First-principles data

Formula, Symmetry, observed, Method, Result
C3H4BN2Cl3, P-1, -, r2SCAN+rVV10, conduction-band density-of-states effective mass 2.9 mₑ; NC (300 K) 1.3e+20 per cm³; energy difference between the first and second conduction bands 0.11 eV; hole mass 4.1 mₑ; density-of-states mass md* for holes 4.7 mₑ; effective density of states in the valence band at room temperature 2.6e+20 per cm³
C2 N4 Sr1 Zn1, Cmcm, -, r2SCAN, conduction-band density-of-states effective mass 1.4 mₑ; NC (300 K) 4.2e+19 per cm³; energy difference between the first and second conduction bands 0.06 eV; hole mass 1.7 mₑ; density-of-states mass md* for holes 2.4 mₑ; effective density of states in the valence band at room temperature 9.4e+19 per cm³
Sr6AsN2I3, C2/m, -, r2SCAN+rVV10, conduction-band density-of-states effective mass 1.3 mₑ; NC (300 K) 3.9e+19 per cm³; energy difference between the first and second conduction bands 0.30 eV; hole mass 6.4 mₑ; density-of-states mass md* for holes 8.4 mₑ; effective density of states in the valence band at room temperature 6.1e+20 per cm³
Ba2 Bi1 O5 Sc1, Cmc21, -, r2SCAN, conduction-band density-of-states effective mass 2.0 mₑ; NC (300 K) 7.3e+19 per cm³; energy difference between the first and second conduction bands 0.00 eV; hole mass 6.9 mₑ; density-of-states mass md* for holes 11 mₑ; effective density of states in the valence band at room temperature 9.7e+20 per cm³
F4 H2 Hg1, Fddd, -, r2SCAN, conduction-band density-of-states effective mass 0.48 mₑ; NC (300 K) 8.3e+18 per cm³; energy difference between the first and second conduction bands 2.89 eV; hole mass 8.1 mₑ; density-of-states mass md* for holes 17 mₑ; effective density of states in the valence band at room temperature 1.7e+21 per cm³
O6 Rh2 Sn1 Tl2, C2/m, -, r2SCAN, conduction-band density-of-states effective mass 0.93 mₑ; NC (300 K) 2.2e+19 per cm³; energy difference between the first and second conduction bands 1.23 eV; hole mass 3.7 mₑ; density-of-states mass md* for holes 8.4 mₑ; effective density of states in the valence band at room temperature 6.1e+20 per cm³
Bi2 Fr2 O5, P1, -, r2SCAN, conduction-band density-of-states effective mass 3.6 mₑ; NC (300 K) 1.7e+20 per cm³; energy difference between the first and second conduction bands 1.40 eV; hole mass 8.3 mₑ; density-of-states mass md* for holes 14 mₑ; effective density of states in the valence band at room temperature 1.3e+21 per cm³
Cl6 Li1 Rb2 Rh1, P-3m1, -, r2SCAN+rVV10, conduction-band density-of-states effective mass 4.6 mₑ; NC (300 K) 2.5e+20 per cm³; energy difference between the first and second conduction bands 0.32 eV; hole mass 3.8 mₑ; density-of-states mass md* for holes 7.5 mₑ; effective density of states in the valence band at room temperature 5.1e+20 per cm³
Ac1 As2 O8 Y1, I-4, -, r2SCAN, conduction-band density-of-states effective mass 0.45 mₑ; NC (300 K) 7.5e+18 per cm³; energy difference between the first and second conduction bands 1.31 eV; hole mass 3.3 mₑ; density-of-states mass md* for holes 6.8 mₑ; effective density of states in the valence band at room temperature 4.4e+20 per cm³
C7H7N5O2S, P-1, -, r2SCAN+rVV10, conduction-band density-of-states effective mass 8.4 mₑ; NC (300 K) 6.1e+20 per cm³; energy difference between the first and second conduction bands 0.01 eV; hole mass 4.2 mₑ; density-of-states mass md* for holes 4.6 mₑ; effective density of states in the valence band at room temperature 2.5e+20 per cm³
At2 Ge1 Y2, R-3m, -, r2SCAN+rVV10, conduction-band density-of-states effective mass 1.8 mₑ; NC (300 K) 6.2e+19 per cm³; energy difference between the first and second conduction bands 2.36 eV; hole mass 0.74 mₑ; density-of-states mass md* for holes 1.5 mₑ; effective density of states in the valence band at room temperature 4.7e+19 per cm³
C8H7CuF3N4O4S, Cc, -, r2SCAN+rVV10, conduction-band density-of-states effective mass 7.1 mₑ; NC (300 K) 4.7e+20 per cm³; gap to the next-higher conduction band in the same spin channel 1.13 eV; hole mass 29 mₑ; density-of-states mass md* for holes 14 mₑ; effective density of states in the valence band at room temperature 1.3e+21 per cm³
In4S3, Pnnm, -, r2SCAN+rVV10, conduction-band density-of-states effective mass 0.30 mₑ; NC (300 K) 4.1e+18 per cm³; energy difference between the first and second conduction bands 0.17 eV; hole mass 0.36 mₑ; density-of-states mass md* for holes 0.57 mₑ; effective density of states in the valence band at room temperature 1.1e+19 per cm³
C12H20N2O, P21, -, r2SCAN+rVV10, conduction-band density-of-states effective mass 7.5 mₑ; NC (300 K) 5.2e+20 per cm³; energy difference between the first and second conduction bands 0.07 eV; hole mass 9.4 mₑ; density-of-states mass md* for holes 6.3 mₑ; effective density of states in the valence band at room temperature 4e+20 per cm³
YMg3P3, P63/mmc, -, r2SCAN, conduction-band density-of-states effective mass 1.7 mₑ; NC (300 K) 5.5e+19 per cm³; energy difference between the first and second conduction bands 0.00 eV; hole mass 0.70 mₑ; density-of-states mass md* for holes 2.0 mₑ; effective density of states in the valence band at room temperature 7e+19 per cm³
Cu3GeO2(PO4)2, P21/m, -, r2SCAN, conduction-band density-of-states effective mass 13 mₑ; NC (300 K) 1.2e+21 per cm³; gap to the next-higher conduction band in the same spin channel 0.00 eV; hole mass 11 mₑ; density-of-states mass md* for holes 11 mₑ; effective density of states in the valence band at room temperature 9.2e+20 per cm³
C6H8CuIN2, P21/c, -, r2SCAN+rVV10, conduction-band density-of-states effective mass 2.9 mₑ; NC (300 K) 1.2e+20 per cm³; energy difference between the first and second conduction bands 0.00 eV; hole mass 1.3 mₑ; density-of-states mass md* for holes 3.4 mₑ; effective density of states in the valence band at room temperature 1.6e+20 per cm³
rock-salt RbI, Fm-3m, -, r2SCAN+rVV10, conduction-band density-of-states effective mass 0.34 mₑ; NC (300 K) 4.9e+18 per cm³; energy difference between the first and second conduction bands 2.12 eV; hole mass 2.4 mₑ; density-of-states mass md* for holes 4.7 mₑ; effective density of states in the valence band at room temperature 2.6e+20 per cm³
rhombohedral CoZrF6, -, -, r2SCAN+U, conduction-band density-of-states effective mass 16 mₑ; NC (300 K) 1.6e+21 per cm³; gap to the next-higher conduction band in the same spin channel 0.78 eV; hole mass 48 mₑ; density-of-states mass md* for holes 29 mₑ; effective density of states in the valence band at room temperature 3.8e+21 per cm³
C8H8Cl2N2, P21/c, -, r2SCAN+rVV10, conduction-band density-of-states effective mass 6.1 mₑ; NC (300 K) 3.8e+20 per cm³; energy difference between the first and second conduction bands 0.00 eV; hole mass 11 mₑ; density-of-states mass md* for holes 14 mₑ; effective density of states in the valence band at room temperature 1.3e+21 per cm³
F4 La2 Se1, R-3m, -, r2SCAN, conduction-band density-of-states effective mass 4.3 mₑ; NC (300 K) 2.2e+20 per cm³; energy difference between the first and second conduction bands 0.14 eV; hole mass 1.5 mₑ; density-of-states mass md* for holes 4.2 mₑ; effective density of states in the valence band at room temperature 2.2e+20 per cm³
C16H18FNO2, C2, -, r2SCAN+rVV10, conduction-band density-of-states effective mass 11 mₑ; NC (300 K) 9.2e+20 per cm³; energy difference between the first and second conduction bands 0.00 eV; hole mass 14 mₑ; density-of-states mass md* for holes 8.1 mₑ; effective density of states in the valence band at room temperature 5.8e+20 per cm³
CuInS2, Pnma, "CuInS2 (roquesite, I-42d): hole mass = 1.3 m_e (Hall effect)", r2SCAN, conduction-band density-of-states effective mass 0.11 mₑ; NC (300 K) 9.5e+17 per cm³; energy difference between the first and second conduction bands 1.38 eV; hole mass 1.2 mₑ; density-of-states mass md* for holes 5.3 mₑ; effective density of states in the valence band at room temperature 3.1e+20 per cm³
Sr3Ce2ZrP6, C2/m, -, r2SCAN+rVV10, conduction-band density-of-states effective mass 2.1 mₑ; NC (300 K) 7.6e+19 per cm³; energy difference between the first and second conduction bands 0.02 eV; hole mass 0.90 mₑ; density-of-states mass md* for holes 1.5 mₑ; effective density of states in the valence band at room temperature 4.7e+19 per cm³